First-principles data

Task: estimate the r²SCAN result for monoclinic Ba1 In2 O10 Si3 (P2<sub>1</sub>/m).
Answer: vibrational entropy (50 K) 21 J/(mol K), vibrational entropy (100 K) 75 J/(mol K), vibrational entropy (200 K) 189 J/(mol K), vibrational entropy (298 K) 286 J/(mol K), vibrational entropy (600 K) 507 J/(mol K) and vibrational entropy (1000 K) 696 J/(mol K)

Task: estimate the r2SCAN+rVV10 result for SnHPO3 (Cc).
Answer: isochoric heat capacity (50 K) 24.0 J/(mol K), isochoric heat capacity (100 K) 47.4 J/(mol K), isochoric heat capacity (200 K) 75.0 J/(mol K), isochoric heat capacity (298 K) 92.4 J/(mol K), isochoric heat capacity (600 K) 121.8 J/(mol K) and isochoric heat capacity (1000 K) 136.2 J/(mol K)

Q: What does PET-OMat, harmonic, on a structure that the potential relaxed and DFT didn't give for BaCoInO4 (C2/c)?
A: The ratio of the lowest phonon gap's upper edge to its lower (1 if there is no gap) by a learned potential is 1, the zero-point energy by a learned potential is 49.9 meV per atom and the vibrational entropy at 298 K by a learned potential is 183.4 J/(mol K).

Task: estimate the r²SCAN result for orthorhombic intermetallic LaRhCu<sub>2</sub> (Pmmn).
Answer: energy above hull 99 meV/atom, cohesive energy 4.63 eV/atom, states at Fermi level 0.43 per eV per atom, unenhanced Sommerfeld coefficient 4.08 mJ/(mol K²) and density 8.60 g/cm³